Simulation summary

When MgPd$_{6}$Sb in Fm-3m, #225 is calculated with r2SCAN meta-GGA, the unit cell volume (Z = 4) is 500.8 Å³ and the volume per atom is 15.65 Å³.
When CuAl$_{3}$Sb$_{2}$Te$_{2}$ in Pmc2$_{1}$, #26 is calculated with r2SCAN meta-GGA, the unit cell volume (Z = 2) is 454.9 Å³.
We ran MEAM (force field) on B19 TiPt in Pmma, #51 and found that its unit cell volume is 63.22 Å³ and its number of atoms in the cell is 4.
When Pb2FeTaO6 in Fm-3m is calculated with DFT (PBEsol) (remark: not the ground state), the unit cell volume is 507.3 Å³ and the number of formula units Z is 4.